{"formula": "ScPt₂Si", "sg": "Cmcm", "xc": "DFT (r2SCAN)", "DOS at the Fermi level (SOC included) [per eV per atom]": 0.25, "cohesion energy calculated with SO coupling [eV/atom]": 5.93}
{"formula": "Ti₄Mo₂C₃Sb₃", "sg": "C2/c", "xc": "DFT (r2SCAN)", "DOS at the Fermi level (SOC included) [per eV per atom]": 0.45}
{"formula": "LaScPt₂Ga", "sg": "I4̄m2", "xc": "DFT (r2SCAN)", "DOS at the Fermi level (SOC included) [per eV per atom]": 0.75}
{"formula": "Mg2ZrIr3", "sg": "Cmmm", "xc": "DFT (r2SCAN)", "DOS at the Fermi level (SOC included) [per eV per atom]": 0.25, "cohesion energy calculated with SO coupling [eV/atom]": 5.37}
{"formula": "HfRuC", "sg": "P6̄2m", "xc": "DFT (r2SCAN)", "DOS at the Fermi level (SOC included) [per eV per atom]": 0.43, "cohesion energy calculated with SO coupling [eV/atom]": 6.92}
{"formula": "VPd₂Au₅", "sg": "Pbam", "xc": "DFT (r2SCAN)", "DOS at the Fermi level (SOC included) [per eV per atom]": 0.35}
{"formula": "MnPd9Bi2", "sg": "P4/mmm", "xc": "DFT (r2SCAN)", "DOS at the Fermi level (SOC included) [per eV per atom]": 0.26}
{"formula": "ZnGa3Sn", "sg": "P21/m", "xc": "DFT (r2SCAN)", "DOS at the Fermi level (SOC included) [per eV per atom]": 0.33}
{"formula": "Pd₂SnAs", "sg": "P2₁/c", "xc": "DFT (r2SCAN)", "DOS at the Fermi level (SOC included) [per eV per atom]": 0.40}
{"formula": "InSnP₁₄", "sg": "Pnma", "xc": "DFT (r2SCAN)", "DOS at the Fermi level (SOC included) [per eV per atom]": 0.34}
{"formula": "TiPd₂Au₆", "sg": "C2/m", "xc": "DFT (r2SCAN)", "DOS at the Fermi level (SOC included) [per eV per atom]": 0.44}
{"formula": "Ba₃Mg₂Au₄In₂", "sg": "P3̄m1", "xc": "DFT (r2SCAN)", "DOS at the Fermi level (SOC included) [per eV per atom]": 0.58}
{"formula": "Sr2IrPt3Sn4", "sg": "P-4m2", "xc": "DFT (r2SCAN)", "DOS at the Fermi level (SOC included) [per eV per atom]": 0.51}
{"formula": "CsYbTe4", "sg": "P4/nbm", "xc": "r²SCAN+rVV10", "DOS at the Fermi level (SOC included) [per eV per atom]": 0.68}
{"formula": "La6RhAu2", "sg": "P21/c", "xc": "DFT (r2SCAN)", "DOS at the Fermi level (SOC included) [per eV per atom]": 0.99}
{"formula": "PaOsSn", "sg": "P-62m", "xc": "DFT (r2SCAN)", "DOS at the Fermi level (SOC included) [per eV per atom]": 0.45}
{"formula": "Ni₇Pt₅", "sg": "C222", "xc": "DFT (r2SCAN)", "DOS at the Fermi level (SOC included) [per eV per atom]": 0.76, "cohesion energy calculated with SO coupling [eV/atom]": 4.88}
{"formula": "Sc₅Ge₂Sb", "sg": "I4/mcm", "xc": "DFT (r2SCAN)", "DOS at the Fermi level (SOC included) [per eV per atom]": 0.67}
{"formula": "Mg₁₄ZrSn", "sg": "P6̄m2", "xc": "DFT (r2SCAN)", "DOS at the Fermi level (SOC included) [per eV per atom]": 0.42}
{"formula": "HfTiTa₂B₄", "sg": "Pmm2", "xc": "DFT (r2SCAN)", "DOS at the Fermi level (SOC included) [per eV per atom]": 0.43, "cohesion energy calculated with SO coupling [eV/atom]": 7.16}
{"formula": "Yb3Cu4Ge4", "sg": "Immm", "xc": "DFT (r2SCAN)", "DOS at the Fermi level (SOC included) [per eV per atom]": 1.62}
{"formula": "Hf₃FeCo₈", "sg": "R3m", "xc": "DFT (r2SCAN)", "DOS at the Fermi level (SOC included) [per eV per atom]": 0.67, "cohesion energy calculated with SO coupling [eV/atom]": 5.20}
{"formula": "MoRhPt₄", "sg": "C2/m", "xc": "DFT (r2SCAN)", "DOS at the Fermi level (SOC included) [per eV per atom]": 1.12}
{"formula": "Zr₄Au₃", "sg": "I4/mmm", "xc": "DFT (r2SCAN)", "DOS at the Fermi level (SOC included) [per eV per atom]": 0.45}
{"formula": "Sc₆GeP₂Te₃", "sg": "C2/m", "xc": "DFT (r2SCAN)", "DOS at the Fermi level (SOC included) [per eV per atom]": 0.39}
{"formula": "Y₂Th", "sg": "R3̄m", "xc": "DFT (r2SCAN)", "DOS at the Fermi level (SOC included) [per eV per atom]": 1.16}
{"formula": "Ba₂Pd₅Sb", "sg": "I4mm", "xc": "DFT (r2SCAN)", "DOS at the Fermi level (SOC included) [per eV per atom]": 0.48}
{"formula": "La₆PtAs₂", "sg": "P6̄2m", "xc": "r²SCAN+rVV10", "DOS at the Fermi level (SOC included) [per eV per atom]": 0.79}
{"formula": "Mn₂TiSn", "sg": "Fm3̄m", "xc": "DFT (r2SCAN)", "DOS at the Fermi level (SOC included) [per eV per atom]": 0.61}
{"formula": "Mo₃PtCuN", "sg": "P2₁3", "xc": "DFT (r2SCAN)", "DOS at the Fermi level (SOC included) [per eV per atom]": 0.32}
{"formula": "SrMg₄Ir", "sg": "Pmma", "xc": "DFT (r2SCAN)", "DOS at the Fermi level (SOC included) [per eV per atom]": 0.48}
{"formula": "CrAu12Zn3", "sg": "P4/mmm", "xc": "DFT (r2SCAN)", "DOS at the Fermi level (SOC included) [per eV per atom]": 0.34}